Computed values

[r2SCAN meta-GGA] Ag2CuY (Cmcm): conventional cell volume = 302.1 Å³, number of formula units Z = 4
[GGA-PBEsol] Na2Cu2CaBi2 (R-3m): conventional cell volume (hexagonal axes) = 509.4 Å³, number of atoms in the cell = 21
[r2SCAN+rVV10] B3BaLiS6 (Cc): conventional cell volume (Z = 4) = 955.7 Å³
[r2SCAN meta-GGA] HgCd4S5 (I-4): conventional cell volume = 511.9 Å³, number of formula units Z = 2
[r2SCAN meta-GGA] Zn5Se4Te (Imm2): conventional cell volume = 476.6 Å³, number of atoms in the cell = 20, volume per atom = 23.83 Å³
[r2SCAN meta-GGA] CuGaNi2 (Pmmn): conventional cell volume = 90.64 Å³, number of atoms in the cell = 8, volume per atom = 11.33 Å³
[HSE06+D3(BJ)] C4H6S4 (P21/c): conventional cell volume (Z = 2) = 353.4 Å³
[DFT-LDA] Al2As5Ga2In (Cm): conventional cell volume (20 atoms) = 471.0 Å³
[r2SCAN meta-GGA] Ca4GeP (P4/mmm): conventional cell volume = 170.6 Å³, number of atoms in the cell = 6
[r2SCAN meta-GGA] CuHoO2 (P21/c): conventional cell volume (16 atoms) = 216.6 Å³, volume per atom = 13.54 Å³
[r2SCAN+rVV10] Y2Zr2O6ClF (R-3m): conventional cell volume (hexagonal axes) = 975.6 Å³, number of formula units Z = 6, volume per atom = 13.55 Å³
[r2SCAN meta-GGA] Ba4NaS4Si (I-4): conventional cell volume = 2538 Å³, number of formula units Z = 8
[HSE06 hybrid DFT] Al3Rh4W (P4/mmm): conventional cell volume (8 atoms) = 107.0 Å³
[r2SCAN+rVV10] Rb2S3 (Cmc21): conventional cell volume (Z = 4) = 589.2 Å³
[r2SCAN meta-GGA] Hf3AlC (Pm-3m): conventional cell volume (Z = 1) = 87.95 Å³
[r2SCAN meta-GGA] As4BeGeSiZn (P1): conventional cell volume = 496.1 Å³, number of formula units Z = 3
[GGA-PBEsol] bcc Sn (Im-3m): conventional cell volume = 52.04 Å³, number of atoms in the cell = 2
[r2SCAN meta-GGA] Br2ClK3 (P-3m1): conventional cell volume (Z = 1) = 206.3 Å³
[vdW-DF-cx] YTe3 (Cmcm): conventional cell volume = 466.7 Å³, number of formula units Z = 4, volume per atom = 29.17 Å³
[GGA-PBEsol] Ca2Ir3Rh (R-3m): conventional cell volume (hexagonal axes, Z = 3) = 313.5 Å³
[GGA-PBEsol] Co8NiAg (P3m1): conventional cell volume (10 atoms) = 110.5 Å³
[r2SCAN+rVV10] SeTe2Y3 (C2/m): conventional cell volume (24 atoms) = 654.0 Å³
[HSE06+D3] LuGaS2 (R-3m): conventional cell volume (hexagonal axes) = 274.1 Å³, number of formula units Z = 3
[DFT-LDA] FeH4Na (Cmmm): conventional cell volume (Z = 2) = 104.9 Å³, volume per atom = 8.744 Å³
[r2SCAN meta-GGA] Li5TaZn4 (P4/mmm): conventional cell volume = 152.1 Å³, number of atoms in the cell = 10
[r2SCAN meta-GGA] AlIr2MnY (I-4m2) (remark: not the ground state): conventional cell volume (Z = 2) = 179.7 Å³
[SCAN] Bi2O7Rh2 pyrochlore: conventional cell volume (88 atoms) = 1082 Å³
[r2SCAN+rVV10] HKTeZn (P63mc): conventional cell volume (Z = 2) = 196.4 Å³
[MACE-MPA-0 (machine-learned potential)] TlPb2 (P6/mmm): conventional cell volume (Z = 1) = 96.40 Å³
[r2SCAN+rVV10] spinel MgIn2O4 (Fd-3m): conventional cell volume = 709.8 Å³, number of formula units Z = 8
[PET-MAD-S 1.6 (machine-learned potential)] InN3Sc2 (P-3m1): conventional cell volume = 70.17 Å³, number of formula units Z = 1
[r2SCAN+rVV10] C16H18RuS2 (P-1): conventional cell volume (74 atoms) = 688.2 Å³